| compound | space group | functional | worst-axis ρ0λ [×10⁻¹⁶ Ω m²] |
|---|---|---|---|
| Cu5Pd4Sb | P-1 | r2SCAN | 20.6 |